First-principles data

Task: estimate the r2SCAN result for Mn₃C₂ (R3̄c).
Answer: cell volume (hexagonal axes) 286.2 Å³ and number of atoms in the cell 30

Q: What does r2SCAN+rVV10 give for Cu₂NiWS₆ (P2/c)?
A: The volume of the unit cell (Z = 2) is 334.2 Å³.

Task: estimate the PBE result for Hf₂NP (R3̄m).
Answer: unit-cell volume (hexagonal axes, 12 atoms) 177.8 Å³

Q: What does r2SCAN give for SrPtGe (P2₁3)?
A: The unit cell volume (12 atoms) is 291.0 Å³.

Task: estimate the r2SCAN+rVV10 result for SrPdO₃ (Cmcm).
Answer: conventional cell volume 242.4 Å³ and number of atoms in the cell 20

Task: estimate the r2SCAN+rVV10 result for DyBiSe₃ (Pnma).
Answer: volume of the conventional unit cell 521.8 Å³ and number of formula units Z 4

Task: estimate the PET-OMat-S (machine-learned potential) result for cubic titanium hydride.
Answer: unit cell volume 86.84 Å³ and number of formula units Z 4

Task: estimate the r2SCAN result for GePS (Cmcm).
Answer: cell volume V 578.2 Å³ and number of atoms in the cell 24

Task: estimate the PBEsol result for HfZrGa₂ (C2).
Answer: unit-cell volume 588.6 Å³ and number of formula units Z 8

Q: What does PET-OMat-S+D3(BJ) (machine-learned potential) give for ordered InTe₀.₂₅Se₀.₅S₀.₂₅ (P3m1)?
A: The volume of the unit cell is 240.7 Å³ and the number of atoms in the cell is 8.

Task: estimate the MACE-MPA-0 (machine-learned potential) result for CdHfRe₂Fe₂ (Pm).
Answer: unit cell volume 187.8 Å³, number of atoms in the cell 12 and volume per atom 15.65 Å³

Q: What does BLYP give for K₂NaOI (P4/mmm)?
A: The cell volume V is 148.2 Å³ and the number of atoms in the cell is 5.

Q: What does LDA give for Mg₃AlB₈ (P6/mmm)?
A: The unit cell volume (Z = 1) is 107.2 Å³.

Task: estimate the r2SCAN+D4 result for Y₂OS₂ (P2₁/c).
Answer: cell volume 383.0 Å³ and number of atoms in the cell 20

Q: What does r2SCAN+rVV10 give for SiNF (Pmn2₁)?
A: The unit cell volume (Z = 2) is 67.32 Å³.

Q: What does PBEsol give for Pd₂AgCu₃ (P4/mmm)?
A: The unit-cell volume (6 atoms) is 79.80 Å³.

Task: estimate the r2SCAN+rVV10 result for RhAuBi₆ (R3̄).
Answer: unit-cell volume (hexagonal axes) 671.5 Å³, number of formula units Z 3 and volume per atom 27.98 Å³

Task: estimate the r2SCAN result for Na₂CuF₅ (Imm2).
Answer: volume of the conventional unit cell (16 atoms) 234.1 Å³

Task: estimate the Hartree-Fock result for In5P4Sb (Cm).
Answer: cell volume V 568.7 Å³ and number of formula units Z 2

Q: What does r2SCAN give for CoPd₄Al₅ (P4/mmm)?
A: The cell volume V is 136.8 Å³ and the number of atoms in the cell is 10.

Q: What does PBEsol give for Heusler MnPd₂Al?
A: The unit cell volume (16 atoms) is 226.1 Å³.

Task: estimate the r2SCAN+U result for Tl₂AgCo₃F₁₂ (R3̄m).
Answer: unit-cell volume (hexagonal axes, 54 atoms) 797.6 Å³

Q: What does MACE-MPA-0 (a learned potential that was trained on PBE), at its own relaxed structure and not DFT's give for cuprostibite (dicopper antimonide)?
A: The volume of the conventional unit cell is 98.94 Å³, the number of formula units Z is 2 and the volume per atom is 16.49 Å³.

Task: estimate the LDA result for Ba2Ir2Zn (Immm).
Answer: cell volume V (10 atoms) 233.5 Å³ and volume per atom 23.35 Å³